Simulation summary

- cubic MgGdCu2 [Fm-3m]: hybrid DFT (HSE06) V/N 19.2 Å³ per atom
- tetragonal YNiBC [P4/nmm]: DFT (r2SCAN) electron–phonon coupling constant λ 0.19, percentage of the electron-phonon coupling constant λ from the three lowest branches 16 %, superconducting transition temperature 0.00 K, Tc^aniso 0.00 K, electronic specific heat coefficient γ including electron-phonon enhancement 1.8 mJ/(K² mol of formula units), D(EF) including both spins 0.16 per eV per atom [experiment: superconducting temperature = 0.7 K]
- monoclinic Sr5MgS6 [C2/m], keeping the Ca5MgS6 lattice: M06 calculated minimum vertical band gap 4.574 eV
- tetragonal Mg2SeTe [P4/mmm]: WC hole effective mass mh* harmonically averaged over directions 0.314 m_0